1. Be15FeO16 in Cm: r²SCAN (remark: the magnetic order is undecided) magnetic moment 4.00 μB/formula unit
2. Co2Rh2NiAg in Amm2: GGA-PBEsol (remark: another spin order may be lower) magnetic moment 5.64 μB/formula unit
3. AgUCl4 in P3: r2SCAN+rVV10 magnetic moment 1.00 μB/formula unit
4. WNi4Al in F-43m: HSE06 (remark: doubtful; another spin order may be lower) magnetic moment 1.53 μB/formula unit
5. GdBiV2O8 in I-4m2: HSE06 magnetic moment 7.00 μB/formula unit
6. Lu3NiC4 in Immm: r²SCAN magnetic moment 0.00 μB/formula unit
7. Sc12Co4IrSn in Immm: r²SCAN (remark: the magnetic order is undecided) magnetic moment 0.07 μB/formula unit
8. NaSb3F10 in Cm: r2SCAN+D3 magnetic moment 0.00 μB/formula unit
9. Ba2Sr3BiCuTi5O18 in P3: r²SCAN (remark: the magnetic order is undecided) magnetic moment 2.00 μB/formula unit
10. PrVO3 in Pm-3m: PBEsol+U (remark: doubtful: the cell isn't fully relaxed; another spin order may be lower) magnetic moment 2.62 μB/formula unit
11. calcite-type FeBO3: revPBE+D3 (remark: D3 may have made this false; in its own antiferromagnetic order) magnetic moment 0.00 μB/formula unit
12. Nb2Fe3Sn in P63/mmc: r²SCAN magnetic moment 0.00 μB/formula unit